{"formula": "Cu2STe", "sg": "R3m", "xc": "r2SCAN", "cell volume V (hexagonal axes, 12 atoms) [Å³]": 248.1, "volume per atom [Å³]": 20.68}
{"formula": "Mo2TaN3", "sg": "R32", "xc": "r2SCAN", "cell volume V (hexagonal axes) [Å³]": 186.6, "number of formula units Z": 3, "volume per atom [Å³]": 10.36}